With r2SCAN + spin-orbit coupling, we obtain for Fe₂TaHf (No. 123) a magnetic anisotropy energy density of 2.88 MJ/m³ and a MAE of 0.54 meV per magnetic atom.

Calculations on BaLi₂SiO₄ (No. 185) with DFT (r2SCAN) yield a √⟨u_c²⟩ of O at 298 K of 0.101 Å and a u_rms of O perpendicular to c at 298 K of 0.101 Å.